DFT results

We ran r²SCAN on Ag2(PF6)F2 (space group P-3m1, no. 164) and found that its magnetization M is 0.00 Bohr magnetons per atom.